DFT results

crystal & space group & system & functional & remark & formation energy [eV] \\
\hline
MgLa3O (magnesium lanthanum oxide) & Pm-3m, No. 221 & neutral Mg vacancy defect, 40-site supercell, all Δμ = 0 relative to the elemental phases & HSE06 & doubtful: it includes the strain energy of another functional's geometry & 2.19 \\
InGaB2N4 & I-42m & neutral B vacancy, 32-atom cell, from the pure elements & OFR2 & doubtful: it includes the strain energy of another functional's geometry & 5.90 \\
TaZn7 intermetallic & Fm-3m, No. 225 & neutral O interstitial defect, supercell size: 32 atoms, chemical potential limit: Ta-rich & HSE06 & doubtful: it includes the strain energy of another functional's geometry & 0.57 \\
GaIn5Se4S2 & P3m1, No. 156 & neutral Ga self-interstitial, 36-site supercell, all Δμ = 0 relative to the elemental phases & rVV10 & - & 1.23 \\
Ca8As5P & I-4, No. 82 & neutral Ca vacancy defect (site 2 of 2), 28-site supercell, all Δμ = 0 relative to the elemental phases & WC & doubtful: it includes the strain energy of another functional's geometry & 3.24 \\
SnGe3Te4 & R3m, No. 160 & neutral antisite Te on the Ge sublattice, 32-site supercell, all Δμ = 0 relative to the elemental phases & SevenNet-l3i5 (machine-learned potential) & - & 0.51 \\
Zr3S2Se3Te & - & neutral Zr vacancy (next to 1 S, 4 Se and 1 Te) in a sheet, 27-atom cell, from the pure elements & vdW-DF-C09 & doubtful: it includes the strain energy of another functional's geometry & 5.31 \\
Ca3Si2O7 & P2_1/c, No. 14 & neutral O vacancy defect, 4e site (0.21, 0.65, 0.2), under O-rich conditions & r²SCAN & - & 5.78 \\
In7P4Sb3 & P1 & neutral P vacancy (site 4 of 4), 28-atom cell, from the pure elements & LDA & doubtful: it includes the strain energy of another functional's geometry & 2.43 \\
LiZr2N3 & Cmcm & neutral N vacancy, N-rich & r²SCAN & - & 1.79 \\
W2Ag2CuAl3 intermetallic & P4mm, No. 99 & neutral antisite Cu on the W sublattice (next to 4 Ag and 8 Al), 32-site supercell, all Δμ = 0 relative to the elemental phases & LDA & doubtful: it includes the strain energy of another functional's geometry & -0.81 \\
Cu3Au-type SnNi3 & - & neutral Ni vacancy defect, μ_Ni at the Ni-rich limit & r²SCAN & - & 0.99 \\
Ti3WMo2B4 (titanium tungsten molybdenum boride) & Amm2, No. 38 & neutral B vacancy defect (site 1 of 3), 30-site supercell, all Δμ = 0 relative to the elemental phases & PET-OMat-S (machine-learned potential) & - & 2.60 \\
Ba2TiNbO6 (barium titanium niobium oxide) & Fm-3m, No. 225 & neutral Nb vacancy defect, 40-site supercell, all Δμ = 0 relative to the elemental phases & r²SCAN+SOC & - & 6.59 \\
CdNaSbS3 & C2/c, No. 15 & neutral S vacancy defect (4-fold site), 24-site supercell, all Δμ = 0 relative to the elemental phases & PBEsol & - & 1.80 \\
Mg2Cr3GaS8 (magnesium chromium gallium sulfide) & R-3m, No. 166 & neutral antisite Cr on the Mg sublattice, 28-site supercell, all Δμ = 0 relative to the elemental phases & PBEsol & not the ground state & 2.32 \\